DFT results

compound & space group & functional & remark & result \\
\hline
Fe3Zn & Cmmm, no. 65 & r2SCAN & - & energy above the ground-state hull 10 meV/atom; cohesive energy per atom 3.87 eV atom⁻¹; total density of states (TDOS) at EF 0.36 per eV per atom; bare electronic specific heat coefficient γ 3.40 mJ/(mol K²); density 7.93 g/cm³ \\
BaSrPdZn & R3m, no. 160 & r²SCAN+rVV10 & - & energy above the ground-state hull 0.0 meV/atom; cohesive energy per atom 3.01 eV atom⁻¹; total density of states (TDOS) at EF 0.52 per eV per atom; bare electronic specific heat coefficient γ 4.88 mJ/(mol K²); density 4.72 g/cm³ \\
FeNi12Si3 & P4/mmm, no. 123 & r2SCAN & - & energy above the ground-state hull 12 meV/atom; cohesive energy per atom 5.00 eV atom⁻¹; total density of states (TDOS) at EF 0.51 per eV per atom; bare electronic specific heat coefficient γ 19.4 mJ/(mol K²); density 8.33 g/cm³ \\
Ti3TaIn2 & P-3m1, no. 164 & r2SCAN & - & energy above the ground-state hull 19 meV/atom; cohesive energy per atom 4.66 eV atom⁻¹; total density of states (TDOS) at EF 0.71 per eV per atom; bare electronic specific heat coefficient γ 10.08 mJ/(mol K²); density 8.38 g/cm³; energy of formation including the spin-orbit interaction -0.191 eV atom⁻¹ \\
Ni15Cu4Zn & P4/mmm & r2SCAN & - & energy above the ground-state hull 48 meV/atom; cohesive energy per atom 4.32 eV atom⁻¹; total density of states (TDOS) at EF 0.80 per eV per atom; bare electronic specific heat coefficient γ 37.6 mJ/(mol K²); density 9.26 g/cm³ \\
FeCo3N & Pm-3m & r2SCAN & - & energy above the ground-state hull 84 meV/atom; cohesive energy per atom 4.73 eV atom⁻¹; total density of states (TDOS) at EF 0.65 per eV per atom; bare electronic specific heat coefficient γ 7.65 mJ/(mol K²); density 7.98 g/cm³ \\
TmSnGe & Cmcm & r2SCAN & 4f levels left out & energy above the ground-state hull 2 meV/atom; total density of states (TDOS) at EF 0.39 per eV per atom; bare electronic specific heat coefficient γ 2.73 mJ/(mol K²); density 8.73 g/cm³; energy of formation including the spin-orbit interaction -0.631 eV atom⁻¹ \\
Mg3Pt12Cu & P4/mmm, no. 123 & r2SCAN & - & energy above the ground-state hull 0.0 meV/atom; cohesive energy per atom 5.33 eV atom⁻¹; total density of states (TDOS) at EF 0.84 per eV per atom; bare electronic specific heat coefficient γ 31.5 mJ/(mol K²); density 17.16 g/cm³; energy of formation including the spin-orbit interaction -0.480 eV atom⁻¹ \\
Sc3PdZn2 & P-3m1, no. 164 & r2SCAN & - & energy above the ground-state hull 6 meV/atom; cohesive energy per atom 3.76 eV atom⁻¹; total density of states (TDOS) at EF 0.63 per eV per atom; bare electronic specific heat coefficient γ 8.94 mJ/(mol K²); density 5.64 g/cm³ \\
CaNi2Al & Pmmn, no. 59 & r2SCAN & - & energy above the ground-state hull 52 meV/atom; cohesive energy per atom 4.09 eV atom⁻¹; total density of states (TDOS) at EF 0.41 per eV per atom; bare electronic specific heat coefficient γ 3.84 mJ/(mol K²); density 4.28 g/cm³ \\
TaNbIr2 & P4/mmm, no. 123 & r2SCAN & - & energy above the ground-state hull 16 meV/atom; cohesive energy per atom 7.78 eV atom⁻¹; total density of states (TDOS) at EF 0.71 per eV per atom; bare electronic specific heat coefficient γ 6.68 mJ/(mol K²); density 17.26 g/cm³; energy of formation including the spin-orbit interaction -0.617 eV atom⁻¹ \\
La2Ir2In & C2/c, no. 15 & r2SCAN & - & energy above the ground-state hull 0.0 meV/atom; cohesive energy per atom 5.69 eV atom⁻¹; total density of states (TDOS) at EF 0.58 per eV per atom; bare electronic specific heat coefficient γ 6.90 mJ/(mol K²); density 10.82 g/cm³; energy of formation including the spin-orbit interaction -0.775 eV atom⁻¹ \\
Fe2RhPt & Cmmm & r2SCAN & - & energy above the ground-state hull 33 meV/atom; cohesive energy per atom 5.37 eV atom⁻¹; total density of states (TDOS) at EF 0.54 per eV per atom; bare electronic specific heat coefficient γ 5.08 mJ/(mol K²); density 12.56 g/cm³; energy of formation including the spin-orbit interaction -0.249 eV atom⁻¹ \\
Sc2Ir2Al & Immm & r2SCAN & - & energy above the ground-state hull 54 meV/atom; cohesive energy per atom 6.21 eV atom⁻¹; total density of states (TDOS) at EF 0.40 per eV per atom; bare electronic specific heat coefficient γ 4.75 mJ/(mol K²); density 9.41 g/cm³; energy of formation including the spin-orbit interaction -1.021 eV atom⁻¹ \\
Y3Mg3Cu2Au & P-62m, no. 189 & r2SCAN & - & energy above the ground-state hull 20 meV/atom; cohesive energy per atom 3.56 eV atom⁻¹; total density of states (TDOS) at EF 0.80 per eV per atom; bare electronic specific heat coefficient γ 17.01 mJ/(mol K²); density 5.60 g/cm³; energy of formation including the spin-orbit interaction -0.376 eV atom⁻¹ \\
Cs4NaMn3Br12 & Im-3m, no. 229 & r²SCAN+U+rVV10 & - & energy above the ground-state hull 18 meV/atom; total density of states (TDOS) at EF 0.26 per eV per atom; bare electronic specific heat coefficient γ 12.4 mJ/(mol K²); density 4.44 g/cm³ \\
Ti2CrCo & Fm-3m, no. 225 & r2SCAN & - & energy above the ground-state hull 99 meV/atom; cohesive energy per atom 4.50 eV atom⁻¹; total density of states (TDOS) at EF 1.01 per eV per atom; bare electronic specific heat coefficient γ 9.52 mJ/(mol K²); density 6.10 g/cm³ \\
Pt2AgZn2 & P4/mbm, no. 127 & r2SCAN & - & energy above the ground-state hull 83 meV/atom; cohesive energy per atom 3.86 eV atom⁻¹; total density of states (TDOS) at EF 0.25 per eV per atom; bare electronic specific heat coefficient γ 2.90 mJ/(mol K²); density 13.47 g/cm³; energy of formation including the spin-orbit interaction -0.395 eV atom⁻¹ \\
TiTa2V2B6 & Cmmm, no. 65 & r2SCAN & - & energy above the ground-state hull 32 meV/atom; cohesive energy per atom 7.03 eV atom⁻¹; total density of states (TDOS) at EF 0.24 per eV per atom; bare electronic specific heat coefficient γ 6.2 mJ/(mol K²); density 8.96 g/cm³; energy of formation including the spin-orbit interaction -0.927 eV atom⁻¹ \\
CrRuZn2 & P4mm & r2SCAN & - & energy above the ground-state hull 118 meV/atom; cohesive energy per atom 3.18 eV atom⁻¹; total density of states (TDOS) at EF 0.16 per eV per atom; bare electronic specific heat coefficient γ 1.48 mJ/(mol K²); density 8.74 g/cm³ \\
Y2NiRuGa4 & Amm2, no. 38 & r2SCAN & - & energy above the ground-state hull 30 meV/atom; cohesive energy per atom 4.46 eV atom⁻¹; total density of states (TDOS) at EF 0.67 per eV per atom; bare electronic specific heat coefficient γ 12.64 mJ/(mol K²); density 7.20 g/cm³ \\
Sc12C5N & C2/m & r2SCAN & - & energy above the ground-state hull 14 meV/atom; cohesive energy per atom 5.78 eV atom⁻¹; total density of states (TDOS) at EF 0.41 per eV per atom; bare electronic specific heat coefficient γ 17.5 mJ/(mol K²); density 3.23 g/cm³ \\
Y2NiSn3 & Cm & r2SCAN & - & energy above the ground-state hull 85 meV/atom; cohesive energy per atom 4.38 eV atom⁻¹; total density of states (TDOS) at EF 0.65 per eV per atom; bare electronic specific heat coefficient γ 9.18 mJ/(mol K²); density 7.06 g/cm³; energy of formation including the spin-orbit interaction -0.599 eV atom⁻¹ \\
CaCo2SiAs & I4mm, no. 107 & r2SCAN & - & energy above the ground-state hull 122 meV/atom; cohesive energy per atom 4.40 eV atom⁻¹; total density of states (TDOS) at EF 0.48 per eV per atom; bare electronic specific heat coefficient γ 5.70 mJ/(mol K²); density 5.64 g/cm³ \\
LaZnAs2 & P4/nmm, no. 129 & r2SCAN & - & energy above the ground-state hull 134 meV/atom; cohesive energy per atom 3.70 eV atom⁻¹; total density of states (TDOS) at EF 0.30 per eV per atom; bare electronic specific heat coefficient γ 2.84 mJ/(mol K²); density 6.60 g/cm³ \\
HfPtGa2 & Cmcm & r2SCAN & - & energy above the ground-state hull 40 meV/atom; cohesive energy per atom 5.20 eV atom⁻¹; total density of states (TDOS) at EF 0.30 per eV per atom; bare electronic specific heat coefficient γ 2.88 mJ/(mol K²); density 12.86 g/cm³; energy of formation including the spin-orbit interaction -0.760 eV atom⁻¹ \\
NbS & Cm, no. 8 & r2SCAN & - & energy above the ground-state hull 92 meV/atom; cohesive energy per atom 5.75 eV atom⁻¹; total density of states (TDOS) at EF 0.18 per eV per atom; bare electronic specific heat coefficient γ 0.84 mJ/(mol K²); density 6.20 g/cm³ \\
Zr2CuAu3Al2 & P3m1 & r2SCAN & - & energy above the ground-state hull 24 meV/atom; cohesive energy per atom 4.64 eV atom⁻¹; total density of states (TDOS) at EF 0.50 per eV per atom; bare electronic specific heat coefficient γ 9.52 mJ/(mol K²); density 10.44 g/cm³; energy of formation including the spin-orbit interaction -0.587 eV atom⁻¹ \\
CrMn2B4 & Immm, no. 71 & r2SCAN & - & energy above the ground-state hull 2 meV/atom; cohesive energy per atom 5.38 eV atom⁻¹; total density of states (TDOS) at EF 0.37 per eV per atom; bare electronic specific heat coefficient γ 6.16 mJ/(mol K²); density 6.01 g/cm³ \\
Cu7Zn3 & C2/m, no. 12 & r2SCAN & - & energy above the ground-state hull 2 meV/atom; cohesive energy per atom 3.25 eV atom⁻¹; total density of states (TDOS) at EF 0.28 per eV per atom; bare electronic specific heat coefficient γ 6.5 mJ/(mol K²); density 8.85 g/cm³ \\
SrRhSb & Pnma, no. 62 & r2SCAN & - & energy above the ground-state hull 55 meV/atom; cohesive energy per atom 4.08 eV atom⁻¹; total density of states (TDOS) at EF 0.60 per eV per atom; bare electronic specific heat coefficient γ 4.23 mJ/(mol K²); density 7.31 g/cm³; energy of formation including the spin-orbit interaction -0.816 eV atom⁻¹ \\
MgPdIr2O6 & Cmmm, no. 65 & r2SCAN & - & energy above the ground-state hull 91 meV/atom; cohesive energy per atom 4.90 eV atom⁻¹; total density of states (TDOS) at EF 0.41 per eV per atom; bare electronic specific heat coefficient γ 9.7 mJ/(mol K²); density 9.09 g/cm³; energy of formation including the spin-orbit interaction -1.212 eV atom⁻¹ \\